Computed values

[r2SCAN meta-GGA] rhombohedral ScGdO2 (R-3m, rhombohedral): maximum local spin moment = 6.870 Bohr magnetons
[r2SCAN meta-GGA] rhombohedral PtCuF6(10-10) (R-3, rhombohedral), 5.8 Å film: maximum local spin moment = 0.885 Bohr magnetons
[DFT-LDA] rhombohedral AlCoIrTa (R3m, rhombohedral): maximum local spin moment = 1.130 Bohr magnetons
[rVV10] CuSiO3 (Pmma) (remark: not the ground state): maximum local spin moment = 0.665 Bohr magnetons